Computed values

Task: estimate the r²SCAN result for In2Al2NSb3 (space group Pmm2).
Answer: volume of the conventional unit cell (Z = 1) 209.0 Å³

Task: estimate the r²SCAN result for Ba3GaSn3 (space group C2/m).
Answer: volume of the unit cell (28 atoms) 999.9 Å³ and volume per atom 35.71 Å³